DFT-r2SCAN run on Li2Sn (Cmcm) finished: ε′(633 nm) = 5.3, dielectric loss factor ε″ at 633 nm wavelength = 21
r2SCAN+U run on SrCo(PO4)2 (R-3) finished: electric field gradient V_zz at Sr = 7.27 ×10²¹ V/m², (V_xx − V_yy)/V_zz at the Sr site = 0.00, Sr NQCC (absolute value) = 53.6 MHz, max. NQR freq. (Sr) = 8.93 MHz, electric field gradient V_zz at Co = 12.6 ×10²¹ V/m², (V_xx − V_yy)/V_zz at the Co site = 0.00
DFT-HSE06 run on non-crystalline germanium-oxygen (33.3 at.% Ge and 66.7 at.% O), silver in an interstitial position (Ag_{i}), averaged over sites (remark: this method missed its lab check; a learned potential made the glass; only 1 of 6 sites gave a value) finished: E_vert(+1→+2) referenced to the valence band maximum = -1.00 eV, E_C − E_t, vertical transition +1 → +2 = 6.13 eV
r2SCAN + SOC run on AgCuCdSiSe4 (I-4) (remark: The undoped crystal's own electrons and holes change the coefficient by 10 μV/K or more up to 10¹⁸ per cm³ at 600 K and up to 10¹⁹ at 900 K, and the second set's often at heavier doping and lower temperature too. Those values, of which some even have their sign reversed, hang on the gap, and on giving electrons and holes the same relaxation time. r2SCAN usually makes a gap too narrow. HSE06 gives these bands a gap of 1.32 eV) finished: undoped a-axis Seebeck coefficient at 600 K = -410 μV K⁻¹, undoped a-axis Seebeck coefficient at 900 K = -270 μV K⁻¹, intrinsic c-axis thermopower at 600 K = -411 μV K⁻¹, intrinsic c-axis thermopower at 900 K = -277 μV K⁻¹
r2SCAN+rVV10 run on AgBiSnTe3 (P21/m) finished: minimum silver–tellurium bond distance d_min = 2.81 Å, minimum bismuth–tellurium bond distance d_min = 3.02 Å, minimum tin–tellurium bond distance d_min = 3.14 Å
PET-OMAD-S (machine-learned potential) run on La3PAs2 (Immm) finished: lowest ω_opt(Γ) (< 0 if imaginary) = 65.08 cm⁻¹
DFT-r2SCAN run on Ba3ZnIn (P21/c) finished: g(E_F) = 0.64 per eV per atom
DFT-r2SCAN run on SrRhZn3 intermetallic (P4/nmm) finished: volume = 21 A^3/atom
r2SCAN with HSE06 band edges run on Ca2VO4Cl (Pbcm), sulfur substituting for chlorine (S_{Cl}), at the defect's most favorable μ limit finished: formation energy in the +3 charge state with the Fermi level at the valence band maximum = -2.34 eV, formation energy in the +2 charge state with the Fermi level at the valence band maximum = -1.63 eV, formation energy in the +1 charge state with the Fermi level at the valence band maximum = -0.57 eV, formation energy in the 0 charge state with the Fermi level at the valence band maximum = 1.18 eV, formation energy in the -1 charge state with the Fermi level at the valence band maximum = 3.90 eV
r2SCAN+rVV10 run on LiGa(NH2)4 (P21) finished: Ga NQCC (absolute value) = 4.76 MHz, max. NQR freq. (Ga) = 2.63 MHz
DFT-HSE06 run on yttrium copper iron oxide (Y2CuFeO5) (Pmn21) finished: computed VBM–CBM gap = 2.2 eV
SevenNet-0 (machine-learned potential) run on lanthanum silver arsenide (LaAgAs) (P-6m2) finished: lowest ω_opt(Γ) (< 0 if imaginary) = -29.10 cm⁻¹
r2SCAN with HSE06 band edges run on Ba3ZnPtO6 (R-3c), Li on Zn's site finished: number of singly occupied orbitals in the 0 charge state = 1, number of singly occupied orbitals in the -1 charge state = 0.00
DFT-r2SCAN run on DyNiC2 (Amm2) finished: formation enthalpy = -0.5 eV atom⁻¹
r2SCAN+rVV10 run on TiSb2O6(OH)2 (C2/m) finished: mass density = 5.29 g/cc, energy above the convex hull of competing phases = 49 meV/atom, cohesive energy of the solid = 4.70 eV atom⁻¹
r2SCAN + SOC run on scandium tin selenide (ScSnSe3) (Cmc21) (remark: The undoped crystal's own electrons and holes change the coefficient by 10 μV/K or more up to 10²¹ per cm³ at 300 K, up to 10²¹ at 600 K and up to 10²¹ at 900 K, and the second set's often at heavier doping and lower temperature too. Those values, of which some even have their sign reversed, hang on the overlap, and on giving electrons and holes the same relaxation time. r2SCAN can close a real gap. HSE06 gives these bands no gap) finished: intrinsic thermopower at room temperature = 2 μV K⁻¹, intrinsic thermopower at 600 K = 2 μV K⁻¹, intrinsic thermopower at 900 K = 1 μV K⁻¹